Computed values

r2SCAN+rVV10 gives orthorhombic BeGeN₂ in Pmc2₁, #26 a total magnetic moment of 0.00 μB/formula unit. revPBE gives CsCl-type CoFe a net magnetic moment of 4.50 μB/formula unit. r2SCAN gives monoclinic Ca₅O₈Sc₂ in C2/m, #12 a magnetic moment of 0.00 μB/formula unit. r2SCAN+rVV10 predicts that tetragonal Ba₃Br₂Cu₆O₈ in P4/mmm, #123 has a net moment per formula unit of 0.00 μB. PBEsol predicts that TaCo5 in Cmmm has a net moment per formula unit of 4.66 μB. r2SCAN gives tetragonal Co₄CuTi₅ in P4/mmm, #123 a magnetic moment of 2.69 μB/formula unit. r2SCAN+U gives Li2PbUCl8 in P-1 a net magnetic moment of 2.00 μB per formula unit. PBEsol predicts that hexagonal Ir₃Ni₂Sr in P6/mmm, #191 has a magnetic moment per formula unit of 0.00 μB. r2SCAN gives hexagonal ReSb₂Zr₆ in P6̄2m, #189 (remark: the magnetic order is undecided) a net magnetic moment of 0.6 μB/formula unit. r2SCAN+U gives ZnCoO2 in Pmc21 a net moment per formula unit of 0.00 μB. LDA (VWN) gives cubic MnRh₂S₄ in Fd3̄m, #227 a magnetic moment per formula unit of 0.00 μB. r2SCAN predicts that Mn5Pt6Al in Cmmm has a total spin moment of 0.00 μB per formula unit. r2SCAN predicts that orthorhombic In₅Sc in Fmmm, #69 has a total spin moment per formula unit of 0.00 μB. LDA gives tetragonal Fe₂Mo₂N in P4/mmm, #123 (remark: another spin order may be lower) a total magnetic moment per formula unit of 1.22 μB. r2SCAN+rVV10 predicts that monoclinic Li₂MgSbSe₄Tl in Cm, #8 has a net moment of 0.00 μB/formula unit. r2SCAN predicts that rhombohedral La₂Pt₂Y in R3̄, #148 has a total spin moment of 0.00 μB/formula unit.